DFT results

## Ag2 Ca1 F5 (Pbcn)
r2SCAN meta-GGA results
cell volume (32 atoms): 497.0 Å³
volume per atom: 15.53 Å³